DFT results

When SrP in P6₃/mmc, hexagonal (starting model isostructural with NiAs) is calculated with PET-OMAD-S (machine-learned potential), the energy difference ΔE with respect to the C2/m phase is 284.1 meV per atom.